First-principles data

MgGa3Al2 (Cmmm) by r2SCAN -> energy above hull 104 meV/atom, cohesive energy 2.88 eV/atom, states at Fermi level 0.36 per eV per atom, unenhanced Sommerfeld coefficient 5.04 mJ/(mol K²), density 4.62 g/cm³
Li$_{4}$Ge$_{2}$F (Cmmm) by r2SCAN -> energy above hull 30 meV/atom, cohesive energy 3.26 eV/atom, states at Fermi level 0.08 per eV per atom, unenhanced Sommerfeld coefficient 1.40 mJ/(mol K²), density 3.33 g/cm³
Sr$_{2}$RuPdN (P4/mmm) by r2SCAN -> energy above hull 118 meV/atom, cohesive energy 4.21 eV/atom, states at Fermi level 0.58 per eV per atom, unenhanced Sommerfeld coefficient 6.80 mJ/(mol K²), density 6.14 g/cm³
V$_{2}$B (Fddd) by r2SCAN -> energy above hull 61 meV/atom, cohesive energy 5.78 eV/atom, states at Fermi level 0.53 per eV per atom, unenhanced Sommerfeld coefficient 3.78 mJ/(mol K²), density 5.98 g/cm³
SrSn2Bi2 (P21/m) by r2SCAN+rVV10 -> energy above hull 90 meV/atom, cohesive energy 3.14 eV/atom, states at Fermi level 0.36 per eV per atom, unenhanced Sommerfeld coefficient 4.25 mJ/(mol K²), density 7.84 g/cm³, formation energy with spin-orbit coupling -0.350 eV/atom
V$_{6}$BC$_{3}$ (P2$_{1}$/m) by r2SCAN -> energy above hull 58 meV/atom, cohesive energy 6.31 eV/atom, states at Fermi level 0.52 per eV per atom, unenhanced Sommerfeld coefficient 12.2 mJ/(mol K²), density 5.85 g/cm³
Mg$_{5}$Ag$_{4}$Bi (P4/mmm) by r2SCAN -> energy above hull 60 meV/atom, cohesive energy 2.40 eV/atom, states at Fermi level 0.28 per eV per atom, unenhanced Sommerfeld coefficient 6.5 mJ/(mol K²), density 6.40 g/cm³, formation energy with spin-orbit coupling -0.168 eV/atom
ScZnGa$_{2}$ (P4/mmm) by r2SCAN -> energy above hull 0.0 meV/atom, cohesive energy 3.30 eV/atom, states at Fermi level 0.27 per eV per atom, unenhanced Sommerfeld coefficient 2.56 mJ/(mol K²), density 6.29 g/cm³
HfRhPtGa (I$\bar{4}$m2) by r2SCAN -> energy above hull 53 meV/atom, cohesive energy 6.06 eV/atom, states at Fermi level 0.12 per eV per atom, unenhanced Sommerfeld coefficient 1.12 mJ/(mol K²), density 14.45 g/cm³, formation energy with spin-orbit coupling -0.970 eV/atom
La$_{2}$RhAuC (P4/mmm) by r2SCAN -> energy above hull 67 meV/atom, cohesive energy 5.50 eV/atom, states at Fermi level 0.41 per eV per atom, unenhanced Sommerfeld coefficient 4.75 mJ/(mol K²), density 8.82 g/cm³, formation energy with spin-orbit coupling -0.638 eV/atom
Ca$_{2}$Ni$_{3}$Si$_{5}$ (Ibam) by r2SCAN -> energy above hull 0.0 meV/atom, cohesive energy 4.74 eV/atom, states at Fermi level 0.33 per eV per atom, unenhanced Sommerfeld coefficient 7.7 mJ/(mol K²), density 4.35 g/cm³
LaCo$_{2}$Ga$_{2}$ (Fmmm) by r2SCAN -> energy above hull 195 meV/atom, cohesive energy 4.11 eV/atom, states at Fermi level 0.43 per eV per atom, unenhanced Sommerfeld coefficient 5.10 mJ/(mol K²), density 7.52 g/cm³
Zr$_{3}$AuAl$_{3}$ (Cmcm) by r2SCAN -> energy above hull 79 meV/atom, cohesive energy 5.01 eV/atom, states at Fermi level 0.54 per eV per atom, unenhanced Sommerfeld coefficient 8.96 mJ/(mol K²), density 6.80 g/cm³, formation energy with spin-orbit coupling -0.560 eV/atom
LaScAl$_{2}$ (P4/mmm) by r2SCAN -> energy above hull 51 meV/atom, cohesive energy 4.21 eV/atom, states at Fermi level 0.49 per eV per atom, unenhanced Sommerfeld coefficient 4.60 mJ/(mol K²), density 4.24 g/cm³
Pd$_{8}$PtIn$_{2}$ (C2/m) by r2SCAN -> energy above hull 50 meV/atom, cohesive energy 4.26 eV/atom, states at Fermi level 0.61 per eV per atom, unenhanced Sommerfeld coefficient 15.8 mJ/(mol K²), density 12.22 g/cm³, formation energy with spin-orbit coupling -0.328 eV/atom
Sr$_{2}$HoReO$_{6}$ (Fm$\bar{3}$m) by r2SCAN -> energy above hull 52 meV/atom, states at Fermi level 0.34 per eV per atom, unenhanced Sommerfeld coefficient 8.0 mJ/(mol K²), density 7.37 g/cm³, net moment without 4f moments 2 μB per formula unit, formation energy with spin-orbit coupling -2.877 eV/atom
Bi$_{2}$Cr$_{3}$O$_{8}$ (P6$_{3}$mc) by r2SCAN+U -> energy above hull 91 meV/atom, states at Fermi level 0.21 per eV per atom, unenhanced Sommerfeld coefficient 6.4 mJ/(mol K²), density 6.51 g/cm³, formation energy with spin-orbit coupling -1.795 eV/atom
SrMgAg$_{4}$Ga$_{2}$ (R$\bar{3}$m) by r2SCAN -> energy above hull 126 meV/atom, cohesive energy 2.75 eV/atom, states at Fermi level 0.36 per eV per atom, unenhanced Sommerfeld coefficient 6.88 mJ/(mol K²), density 6.90 g/cm³
Ag$_{14}$AlSi (Amm2) by r2SCAN -> energy above hull 67 meV/atom, cohesive energy 2.98 eV/atom, states at Fermi level 0.27 per eV per atom, unenhanced Sommerfeld coefficient 10.1 mJ/(mol K²), density 9.56 g/cm³
La$_{2}$MgPd$_{4}$Sn$_{3}$ (P$\bar{4}$m2) by r2SCAN -> energy above hull 22 meV/atom, cohesive energy 4.42 eV/atom, states at Fermi level 0.51 per eV per atom, unenhanced Sommerfeld coefficient 12.0 mJ/(mol K²), density 8.00 g/cm³, formation energy with spin-orbit coupling -0.845 eV/atom
Ca$_{5}$Zn$_{4}$ (P2$_{1}$/c) by r2SCAN -> energy above hull 26 meV/atom, cohesive energy 2.01 eV/atom, states at Fermi level 0.85 per eV per atom, unenhanced Sommerfeld coefficient 18.09 mJ/(mol K²), density 3.05 g/cm³
BaMg2Ag (Cmcm) by r2SCAN -> energy above hull 0.0 meV/atom, cohesive energy 2.27 eV/atom, states at Fermi level 0.58 per eV per atom, unenhanced Sommerfeld coefficient 5.44 mJ/(mol K²), density 4.14 g/cm³
Sr$_{2}$Mg$_{3}$ (Fdd2) by r2SCAN -> energy above hull 69 meV/atom, cohesive energy 1.78 eV/atom, states at Fermi level 0.78 per eV per atom, unenhanced Sommerfeld coefficient 9.15 mJ/(mol K²), density 2.33 g/cm³
Mg2Pd2Au7 (Immm) by r2SCAN -> energy above hull 76 meV/atom, cohesive energy 3.55 eV/atom, states at Fermi level 0.25 per eV per atom, unenhanced Sommerfeld coefficient 6.4 mJ/(mol K²), density 14 g/cm³, formation energy with spin-orbit coupling -0.315 eV/atom
Ba2MnZn2As2O2 (I4/mmm) by r2SCAN -> energy above hull 6 meV/atom, cohesive energy 3.96 eV/atom, states at Fermi level 0.05 per eV per atom, unenhanced Sommerfeld coefficient 1.08 mJ/(mol K²), density 6.13 g/cm³
Hf$_{3}$CuZn$_{12}$ (P4/mmm) by r2SCAN -> energy above hull 30 meV/atom, cohesive energy 2.72 eV/atom, states at Fermi level 0.33 per eV per atom, unenhanced Sommerfeld coefficient 12.5 mJ/(mol K²), density 9.42 g/cm³, formation energy with spin-orbit coupling -0.181 eV/atom
K$_{2}$IrS$_{2}$ (Immm) by r2SCAN -> energy above hull 64 meV/atom, cohesive energy 3.86 eV/atom, states at Fermi level 0.46 per eV per atom, unenhanced Sommerfeld coefficient 5.45 mJ/(mol K²), density 4.62 g/cm³, formation energy with spin-orbit coupling -0.910 eV/atom
Rb$_{2}$Cu$_{2}$Cl$_{5}$ (Ima2) by r2SCAN+rVV10 -> energy above hull 10 meV/atom, cohesive energy 3.29 eV/atom, states at Fermi level 0.33 per eV per atom, unenhanced Sommerfeld coefficient 7.11 mJ/(mol K²), density 3.38 g/cm³
KGaSb (Pmmn) by r2SCAN+rVV10 -> energy above hull 50 meV/atom, cohesive energy 2.65 eV/atom, states at Fermi level 0.19 per eV per atom, unenhanced Sommerfeld coefficient 1.35 mJ/(mol K²), density 4.10 g/cm³, formation energy with spin-orbit coupling -0.404 eV/atom
HfNbC (Pmn2$_{1}$) by r2SCAN -> energy above hull 102 meV/atom, cohesive energy 7.44 eV/atom, states at Fermi level 0.35 per eV per atom, unenhanced Sommerfeld coefficient 2.49 mJ/(mol K²), density 10.35 g/cm³, formation energy with spin-orbit coupling -0.635 eV/atom
BaCu$_{2}$AlSe$_{4}$ (I222) by r2SCAN+rVV10 -> energy above hull 92 meV/atom, cohesive energy 4.09 eV/atom, states at Fermi level 0.48 per eV per atom, unenhanced Sommerfeld coefficient 9.12 mJ/(mol K²), density 5.19 g/cm³
Ca2MgIn6 (P-3m1) by r2SCAN -> energy above hull 59 meV/atom, cohesive energy 2.62 eV/atom, states at Fermi level 0.35 per eV per atom, unenhanced Sommerfeld coefficient 7.47 mJ/(mol K²), density 5.54 g/cm³